Computed values

Crystal; Space group; Theory; Remark; Result
tetragonal K2Po; I4/mmm, tetragonal; r²SCAN+D3(BJ)-ATM; -; cell volume V (6 atoms) 285.5 Å³
Ba2PdS; R-3m; optB86b-vdW; -; "cell volume V (hexagonal axes) 394.6 Å³; number of atoms in the cell 12; volume per atom 32.88 Å³"
akimotoite (MgSiO3); R-3; PET-OMat-S+D3(BJ) (machine-learned potential); -; "cell volume V (hexagonal axes) 265.9 Å³; number of formula units Z 6"
tetragonal Cs2ScTa2O8; P4/mmm, tetragonal; SevenNet-0 (machine-learned potential); -; cell volume V (Z = 1) 228.7 Å³
monoclinic SnGe3Se4; Cm, monoclinic; RPBE; -; cell volume V (16 atoms) 423.7 Å³
monoclinic Sc3Ga2N5; C2/m, monoclinic; MACE-MPA-0 (machine-learned potential); -; "cell volume V 215.2 Å³; number of formula units Z 2"
tetragonal Mg2CuO2Cl2; I4/mmm, tetragonal; LDA; doubtful: it relaxed to a cell whose proportions differ from the given one's by over 8%; cell volume V (14 atoms) 190.0 Å³
WC-type ZrS; P-6m2; r²SCAN+SOC; -; "cell volume V 35.81 Å³; number of atoms in the cell 2"
monoclinic Ca2Sc3S6; C2/m, monoclinic; MACE-MPA-0 (machine-learned potential); -; "cell volume V 477.2 Å³; number of formula units Z 2; volume per atom 21.69 Å³"
tetragonal Lu4FeZn3; P4/mmm, tetragonal; HSE06; -; cell volume V (Z = 1) 164.2 Å³
rhombohedral MgAl10O16; R3m, rhombohedral; r2SCAN; -; "cell volume V (hexagonal axes) 752.5 Å³; number of formula units Z 3"
rhombohedral Sn3Si2; R3m, rhombohedral; PET-OMAD-S (machine-learned potential); -; "cell volume V (hexagonal axes) 850.2 Å³; number of formula units Z 6; volume per atom 28.34 Å³"